DFT results

Sr4GeP4 [P-43n]
functional: HSE
computed band gap: 1.76 eV

Sr3Mg2P4 [C2/m], +1% biaxial strain in the (100) plane
functional: HSE
computed band gap: 0.52 eV

InSe3 [P1]
functional: r2SCAN with spin–orbit coupling
remark: The undoped crystal's own electrons and holes change the coefficient by 10 μV/K or more up to 10¹⁹ per cm³ at 900 K, and the second set's often at heavier doping and lower temperature too. Those values, of which some even have their sign reversed, hang on the gap, and on giving electrons and holes the same relaxation time. r2SCAN usually makes a gap too narrow. HSE06 gives these bands a gap of 1.40 eV
relaxation-time-normalized electrical conductivity of the undoped crystal along its most conductive axis at 600 K: 0.0031 ×10¹⁸ per Ω m s
relaxation-time-normalized electrical conductivity of the undoped crystal along its most conductive axis at 900 K: 0.093 ×10¹⁸ per Ω m s
undoped conductivity-to-relaxation-time ratio in the second most conductive principal direction at 600 K: 0.00071 ×10¹⁸ per Ω m s
undoped conductivity-to-relaxation-time ratio in the second most conductive principal direction at 900 K: 0.023 ×10¹⁸ per Ω m s
undoped electrical conductivity normalised by relaxation time τ (third principal axis, 600 K): 0.00045 ×10¹⁸ per Ω m s
undoped electrical conductivity normalised by relaxation time τ (third principal axis, 900 K): 0.017 ×10¹⁸ per Ω m s

Ce2SbON [I-4m2]
functional: r2SCAN shifted to the HSE06 gap
n(0): 5.74
electronic contribution to the dielectric constant: 33.0
589 nm refractive index: 2.21
zero-frequency electronic birefringence Δn(0): 1.086
589 nm birefringence: 0.470
direct absorption edge (α = 1 μm⁻¹): 0.34 eV

EuIr4B4 [P42/n]
functional: r²SCAN
logarithmic volume derivative of the magnetic moment: 0.06
bulk modulus −V(∂P/∂V): 234 GPa

Lu5Mg24 [I-43m]
functional: r²SCAN
plasma frequency ω_p: 3.04 eV
square root of the mean-square Fermi velocity: 3.55 ×10⁵ m/s
ρ_0 × λ: 22.1 ×10⁻¹⁶ Ω m²

TiTaMoRu [F-43m]
functional: r2SCAN+D3(BJ)-ATM
DOS near E_F (about ±0.4 eV): 0.652 states/eV per atom

Tb(HCO2)3 [R3m]
functional: r²SCAN
conduction-band effective mass parallel to the ab plane: 1.2 m_0
electron mass parallel to the c-axis: 1.6 m_0

ordered Ta0.5Nb0.5Mo4 [Cmmm], +2% equibiaxial strain in (001), other strain components zero
functional: GGA-PBEsol
remark: without LO-TO splitting
highest-frequency Γ mode without LO–TO splitting: 251 cm^-1

Ca3Pt2P4 [C2/m]
functional: r²SCAN
plasma frequency ω_p: 3.61 eV
square root of the mean-square Fermi velocity: 5.30 ×10⁵ m/s
ρ_0 × λ: 23.3 ×10⁻¹⁶ Ω m²
lowest plasma frequency ω_p: 1.84 eV
Drude plasma energy (maximum over directions): 5.04 eV
resistivity scaling figure of merit ρλ for the best axis: 13.9 ×10⁻¹⁶ Ω m²

SrZr(PO4)2 [P-1], N at the O position (NO), Wyckoff 2i, at 0.19 0.42 0.97 in direct coordinates
functional: r2SCAN with HSE06 band edges
zero-phonon line (ZPL) for electron capture at q = 0: 3.95 eV
relaxation energy E_rel (electron capture, initial charge 0): 1.41 eV
mean phonon energy E_ph for capture of an electron by the 0 charge state: 72 meV
lower bound on the HR factor for electron capture at charge 0: 19.6
photoluminescence peak energy for radiative recombination of a conduction-band electron with the defect in charge state 0: 2.54 eV

CuMnIn2Te4 [I-42m]
functional: r2SCAN+rVV10
V_zz(Cu): 0.06 ×10²¹ V/m²
Cu quadrupolar asymmetry parameter η_Q: 0.00
magnitude of C_Q(Cu): 0.319 MHz
highest Cu NQR frequency: 0.159 MHz
V_zz(Mn): 2.69 ×10²¹ V/m²
Mn quadrupolar asymmetry parameter η_Q: 0.00

defect chalcopyrite MgGa2Se4
functional: r2SCAN and r2SCAN+rVV10
remark: signs depend on the cell's orientation
linear electro-optic coefficient r41: -3.01 pm/V
linear electro-optic coefficient r63: -2.73 pm/V
linear electro-optic coefficient r13: 0.74 pm/V
linear electro-optic coefficient r51: 0.50 pm/V

Li4ZrF8 [Pnma]
functional: r²SCAN
formation energy relative to the convex hull: 0.0 meV per atom
cohesive energy: 5.00 eV atom⁻¹
ρ: 3.51 g/cm^3

VCrC [Fdd2]
functional: r²SCAN
product of resistivity and electron mean free path along the least favourable axis: 17.4 ×10⁻¹⁶ Ω m²

AgCu2PS4 [Pmn21]
functional: r²SCAN
volume: 18.5 Å³ per atom